First-principles data

Q: What does r2SCAN with HSE06 band edges give for Nb_{W} in WO3 (P-42_1m) (remark: The perfect crystal gains by a distortion that a defect or a carrier set off in another calculation, so it is probably unstable at 0 K, and these numbers are for the undistorted form)?
A: The unpaired electrons (charge +2) is 1, the unpaired electrons (charge +1) is 0.00 and the unpaired electrons (charge -1) is 0.00.

Task: estimate the r2SCAN+rVV10 with HSE06 band edges result for I_{Te} in MgBe2Te3 (Cc) (Wyckoff position 4a (0.36, 0.4, 0.1)).
Answer: unpaired electrons (charge +1) 0.00, unpaired electrons (charge 0) 1 and unpaired electrons (charge -1) 0.00

Q: What does r2SCAN+rVV10 with HSE06 band edges give for Al_{Si} in SiSe2 (P2_1/c) (at (0.36, 0.2, 0.36) on a 4e lattice site) (remark: further charges may be stable)?
A: The unpaired electrons (charge 0) is 1 and the unpaired electrons (charge -1) is 0.00.

Q: What does r2SCAN+rVV10 with HSE06 band edges give for V_{Hg} in Rb2Hg3S4 (Ibam) (8g site at (0, 0.34, 0.25)) (remark: further charges may be stable)?
A: The unpaired electrons (charge +3) is 1, the unpaired electrons (charge +2) is 0.00, the unpaired electrons (charge 0) is 0.00 and the unpaired electrons (charge -2) is 0.00.

Q: What does r2SCAN with HSE06 band edges give for Cl on O's site in GeSi2O6 (C2/c) (site 8f at 0.11 0.12 0.55)?
A: The unpaired electrons (charge +1) is 0.00, the unpaired electrons (charge 0) is 1 and the unpaired electrons (charge -1) is 0.00.

Q: What does r2SCAN with HSE06 band edges give for Cl_{O} in monoclinic perovskite BiScO3 (crystallographic site 8f, atomic coordinates (0.16, 0.46, 0.37))?
A: The unpaired electrons (charge +1) is 0.00, the unpaired electrons (charge 0) is 1 and the unpaired electrons (charge -1) is 0.00.

Q: What does r2SCAN+rVV10 with HSE06 band edges give for Zn on Y's site in Y2ZnSe4 (Fd-3m)?
A: The unpaired electrons (charge +1) is 0.00, the unpaired electrons (charge 0) is 1 and the unpaired electrons (charge -1) is 0.00.

Q: What does r2SCAN with HSE06 band edges give for Ca_{La} in La3MgAlS7 (P6_3)?
A: The unpaired electrons (charge +1) is 0.00, the unpaired electrons (charge 0) is 1 and the unpaired electrons (charge -1) is 0.00.

Q: What does r2SCAN+rVV10 with HSE06 band edges give for N_{S} in rock-salt SrS?
A: The unpaired electrons (charge +2) is 1, the unpaired electrons (charge +1) is 2, the unpaired electrons (charge 0) is 1 and the unpaired electrons (charge -1) is 0.00.

Task: estimate the r2SCAN+rVV10 with HSE06 band edges result for Cs vacancy in Cs2LiScCl6 (R-3m) (site 6c at 0 0 0.29) (remark: further charges may be stable).
Answer: unpaired electrons (charge 0) 1 and unpaired electrons (charge -1) 0.00

Task: estimate the r2SCAN with HSE06 band edges result for Ba_{i} in BaMgO2 (Cmcm) (remark: further charges may be stable).
Answer: unpaired electrons (charge +2) 0.00 and unpaired electrons (charge +1) 1

Q: What does r2SCAN with HSE06 band edges give for V_{O} in GaO (P4_12_12)?
A: The unpaired electrons (charge +2) is 0.00, the unpaired electrons (charge 0) is 0.00, the unpaired electrons (charge -1) is 1 and the unpaired electrons (charge -2) is 0.00.